First-principles data

We ran MACE-MPA-0 (machine-learned potential) on Sr2ZrNbO6 (P4/mmm, tetragonal) and found that its volume of the unit cell is 141.7 Å³ and its number of formula units Z is 1.

When elpasolite Rb2NaYbF6 is calculated with PBEsol, the volume of the conventional unit cell (Z = 4) is 678.8 Å³.

When Cu2MgSiS4 (I-42m) is calculated with LDA, the cell volume (16 atoms) is 283.2 Å³ and the volume per atom is 17.70 Å³.

We ran EAM (force field) on WPt2Cu (Cmmm) and found that its conventional cell volume (Z = 2) is 117.8 Å³.

We ran PW91 on Ir6TaGeSi (P-6, hexagonal) and found that its volume of the unit cell is 133.9 Å³ and its number of atoms in the cell is 9.

We ran r²SCAN on Li2ErSbS4 (P2/m, monoclinic) and found that its unit cell volume (Z = 1) is 161.8 Å³.

When Si6Ge5C (P31m, trigonal) is calculated with PET-MAD-S 1.6 (machine-learned potential), the unit cell volume (12 atoms) is 227.8 Å³ and the volume per atom is 18.99 Å³.

We ran rVV10 on TaSn4S10 (P-3m1, trigonal) and found that its volume of the conventional unit cell (15 atoms) is 343.0 Å³.

We ran PET-OMat-S (machine-learned potential) on RhCo (R-3m, rhombohedral) and found that its unit-cell volume (hexagonal axes, Z = 3) is 76.38 Å³.

We ran HSE06 on Ba2SrCaV2W2O12 (R-3) and found that its volume of the unit cell (hexagonal axes) is 1520 Å³ and its number of formula units Z is 6.

We ran r²SCAN on AlVN2 (R-3m) and found that its unit cell volume (hexagonal axes) is 103.8 Å³ and its number of atoms in the cell is 12.

When Zr4MoPd (P4/mmm) is calculated with r²SCAN, the conventional cell volume (Z = 1) is 119.2 Å³.

We ran r²SCAN on MgTi2O2(PO4)2 (P21/c, monoclinic) and found that its conventional cell volume is 347.4 Å³ and its number of atoms in the cell is 30.

We ran rVV10 on MgSnGe2O6 (R3, rhombohedral) and found that its conventional cell volume (hexagonal axes) is 403.1 Å³ and its number of atoms in the cell is 30.

When Co2O3 (C2/m, monoclinic) is calculated with r2SCAN+U, the conventional cell volume is 194.6 Å³ and the number of atoms in the cell is 20.

When SrMgAg5 (I-4m2, tetragonal) is calculated with HSE12s, the unit-cell volume (Z = 2) is 301.3 Å³.

We ran PBEsol on Mo2CuNiAl8 (P4/mmm) and found that its unit-cell volume (12 atoms) is 205.6 Å³.

When CoCu4Al7 (Cmm2, orthorhombic) is calculated with MACE-MPA-0 (machine-learned potential), the unit-cell volume (Z = 2) is 340.8 Å³ and the volume per atom is 14.20 Å³.

We ran PBEsol on CdHgSSe (R3m, rhombohedral) and found that its unit-cell volume (hexagonal axes) is 322.3 Å³, its number of formula units Z is 3 and its volume per atom is 26.86 Å³.

We ran SevenNet-0 (machine-learned potential) on Ti2GaC (R3m, rhombohedral) and found that its cell volume (hexagonal axes) is 165.6 Å³, its number of formula units Z is 3 and its volume per atom is 13.80 Å³.

We ran r²SCAN on double perovskite Ba2TmNbO6 and found that its cell volume V (Z = 4) is 592.8 Å³.

We ran LDA on Mo3Sb7 (Im-3m) and found that its unit-cell volume is 856.1 Å³, its number of formula units Z is 4 and its volume per atom is 21.40 Å³.

We ran r2SCAN+U on SrCu(OH)4·H2O (P2/c) and found that its conventional cell volume is 251.7 Å³ and its number of formula units Z is 2.

When zinc-blende HgSe (F-43m) is calculated with PBEsol, the conventional cell volume is 231.6 Å³ and the number of formula units Z is 4.

We ran LDA on NaBiS2 (P4/mmm, tetragonal) and found that its conventional cell volume is 88.05 Å³ and its number of atoms in the cell is 4.

When TiPt2S3Se3 (Cm, monoclinic) is calculated with rVV10, the unit cell volume (18 atoms) is 382.0 Å³.

We ran r²SCAN on TiCr2 (I4/mmm, tetragonal) and found that its cell volume V is 85.14 Å³, its number of atoms in the cell is 6 and its volume per atom is 14.19 Å³.

We ran PBE+U on GdFe6Al6 (Immm, orthorhombic) and found that its unit cell volume is 368.7 Å³, its number of formula units Z is 2 and its volume per atom is 14.18 Å³.

We ran MACE-MPA-0 (machine-learned potential) on LuAlTa2O8 (P2, monoclinic) and found that its unit cell volume is 138.6 Å³ and its number of atoms in the cell is 12.

When Sr3Ni2In3 (Cmcm) is calculated with r²SCAN, the unit-cell volume (Z = 4) is 861.8 Å³.

When FeGaAl (I4mm, tetragonal) is calculated with r²SCAN, the conventional cell volume (6 atoms) is 74.92 Å³.

When Ga4N3P (Pm, monoclinic) is calculated with SevenNet-l3i5 (machine-learned potential), the cell volume is 108.0 Å³, the number of atoms in the cell is 8 and the volume per atom is 13.50 Å³.